We ran r2SCAN shifted to the HSE06 gap on CsNa2Cd2F7 [I4/mmm] and found that its photon energy hν at the 1 per micron onset of direct absorption is 6.90 eV, its calculated onset–gap separation (E_onset − E_gap) is 1.39 eV, its photon energy hν at the 10 per micron onset of direct absorption is 7.30 eV, its absorption coefficient at 589 nm from direct transitions is 0.00 per μm and its ideal PCE at 0.5 μm absorber thickness (direct transitions only) is 0.0 %. When maxwellite (NaFe(AsO4)F) is calculated with r2SCAN+U shifted to the HSE06 gap, the photon energy hν at the 1 per micron onset of direct absorption is 3.99 eV, the calculated onset–gap separation (E_onset − E_gap) is 0.16 eV, the photon energy hν at the 10 per micron onset of direct absorption is 4.52 eV, the absorption coefficient at 589 nm from direct transitions is 0.00 per μm and the ideal PCE at 0.5 μm absorber thickness (direct transitions only) is 0.0 %. When orthorhombic Lu3TaO7 [No. 20] is calculated with r2SCAN shifted to the HSE06 gap, the photon energy hν at the 1 per micron onset of direct absorption is 5.33 eV, the calculated onset–gap separation (E_onset − E_gap) is 0.29 eV, the photon energy hν at the 10 per micron onset of direct absorption is 5.97 eV, the absorption coefficient at 589 nm from direct transitions is 0.00 per μm and the ideal PCE at 0.5 μm absorber thickness (direct transitions only) is 0.0 %. We ran r2SCAN+U+rVV10 shifted to the HSE06 gap on CrF5 [Pnma] and found that its photon energy hν at the 1 per micron onset of direct absorption is 4.42 eV, its calculated onset–gap separation (E_onset − E_gap) is 1.34 eV, its photon energy hν at the 10 per micron onset of direct absorption is 5.04 eV, its absorption coefficient at 589 nm from direct transitions is 0.00 per μm and its ideal PCE at 0.5 μm absorber thickness (direct transitions only) is 0.5 %. When Rb4CoSi2O7 [P-1] is calculated with r2SCAN+U shifted to the HSE06 gap, the photon energy hν at the 1 per micron onset of direct absorption is 4.85 eV, the calculated onset–gap separation (E_onset − E_gap) is 1.15 eV, the photon energy hν at the 10 per micron onset of direct absorption is 5.01 eV, the absorption coefficient at 589 nm from direct transitions is 0.00 per μm and the ideal PCE at 0.5 μm absorber thickness (direct transitions only) is 0.0 %. When triclinic Fe(C3H6O)2(SCN)2 [No. 2] is calculated with r2SCAN+rVV10 shifted to the HSE06 gap, the photon energy hν at the 1 per micron onset of direct absorption is 3.13 eV, the calculated onset–gap separation (E_onset − E_gap) is 0.25 eV, the photon energy hν at the 10 per micron onset of direct absorption is 4.88 eV, the absorption coefficient at 589 nm from direct transitions is 0.00 per μm and the ideal PCE at 0.5 μm absorber thickness (direct transitions only) is 3.0 %. We ran r2SCAN+rVV10 shifted to the HSE06 gap on monoclinic C2H11N2O4P [No. 14] and found that its photon energy hν at the 1 per micron onset of direct absorption is 7.27 eV, its calculated onset–gap separation (E_onset − E_gap) is 0.43 eV, its photon energy hν at the 10 per micron onset of direct absorption is 8.35 eV, its absorption coefficient at 589 nm from direct transitions is 0.00 per μm and its ideal PCE at 0.5 μm absorber thickness (direct transitions only) is 0.0 %. We ran r2SCAN+rVV10 shifted to the HSE06 gap on monoclinic Rb5GaCl6 [No. 12] and found that its photon energy hν at the 1 per micron onset of direct absorption is 5.25 eV, its calculated onset–gap separation (E_onset − E_gap) is 0.01 eV, its photon energy hν at the 10 per micron onset of direct absorption is 5.38 eV, its absorption coefficient at 589 nm from direct transitions is 0.00 per μm and its ideal PCE at 0.5 μm absorber thickness (direct transitions only) is 0.0 %. We ran r2SCAN shifted to the HSE06 gap on monoclinic Rb3Sr2PuO6 [No. 12] and found that its photon energy hν at the 1 per micron onset of direct absorption is 3.87 eV, its calculated onset–gap separation (E_onset − E_gap) is 0.77 eV, its photon energy hν at the 10 per micron onset of direct absorption is 5.18 eV, its absorption coefficient at 589 nm from direct transitions is 0.00 per μm and its ideal PCE at 0.5 μm absorber thickness (direct transitions only) is 0.3 %. We ran r2SCAN+U shifted to the HSE06 gap on orthorhombic Na2ZnCoF7 [No. 74] and found that its photon energy hν at the 1 per micron onset of direct absorption is 3.39 eV, its calculated onset–gap separation (E_onset − E_gap) is 0.02 eV, its photon energy hν at the 10 per micron onset of direct absorption is 4.09 eV, its absorption coefficient at 589 nm from direct transitions is 0.00 per μm and its ideal PCE at 0.5 μm absorber thickness (direct transitions only) is 1.7 %. When K2IrCl5·H2O [Pnma] is calculated with r2SCAN shifted to the HSE06 gap, the photon energy hν at the 1 per micron onset of direct absorption is 3.87 eV, the calculated onset–gap separation (E_onset − E_gap) is 0.45 eV, the photon energy hν at the 10 per micron onset of direct absorption is 5.78 eV, the absorption coefficient at 589 nm from direct transitions is 0.00 per μm and the ideal PCE at 0.5 μm absorber thickness (direct transitions only) is 0.3 %. We ran r2SCAN+rVV10 shifted to the HSE06 gap on RbK2LiCl4 [Cmcm] and found that its photon energy hν at the 1 per micron onset of direct absorption is 6.46 eV, its calculated onset–gap separation (E_onset − E_gap) is 0.10 eV, its photon energy hν at the 10 per micron onset of direct absorption is 7.31 eV, its absorption coefficient at 589 nm from direct transitions is 0.00 per μm and its ideal PCE at 0.5 μm absorber thickness (direct transitions only) is 0.0 %. When tetragonal CsK2CdH5 [No. 140] is calculated with r2SCAN shifted to the HSE06 gap, the photon energy hν at the 1 per micron onset of direct absorption is 3.98 eV, the calculated onset–gap separation (E_onset − E_gap) is 0.13 eV, the photon energy hν at the 10 per micron onset of direct absorption is 5.00 eV, the absorption coefficient at 589 nm from direct transitions is 0.00 per μm and the ideal PCE at 0.5 μm absorber thickness (direct transitions only) is 0.0 %. When Ba4FeGa2S6F4 [Pnma] is calculated with r2SCAN shifted to the HSE06 gap, the photon energy hν at the 1 per micron onset of direct absorption is 3.35 eV, the calculated onset–gap separation (E_onset − E_gap) is 0.00 eV, the photon energy hν at the 10 per micron onset of direct absorption is 5.03 eV, the absorption coefficient at 589 nm from direct transitions is 0.00 per μm and the ideal PCE at 0.5 μm absorber thickness (direct transitions only) is 1.1 %. When Hf2ON2 [P1] is calculated with r2SCAN shifted to the HSE06 gap, the photon energy hν at the 1 per micron onset of direct absorption is 3.60 eV, the calculated onset–gap separation (E_onset − E_gap) is 0.50 eV, the photon energy hν at the 10 per micron onset of direct absorption is 4.20 eV, the absorption coefficient at 589 nm from direct transitions is 0.00 per μm and the ideal PCE at 0.5 μm absorber thickness (direct transitions only) is 1.3 %. We ran r2SCAN+rVV10 shifted to the HSE06 gap on monoclinic Rb2K3InBr6 [No. 12] and found that its photon energy hν at the 1 per micron onset of direct absorption is 4.11 eV, its calculated onset–gap separation (E_onset − E_gap) is 0.04 eV, its photon energy hν at the 10 per micron onset of direct absorption is 4.46 eV, its absorption coefficient at 589 nm from direct transitions is 0.00 per μm and its ideal PCE at 0.5 μm absorber thickness (direct transitions only) is 0.0 %.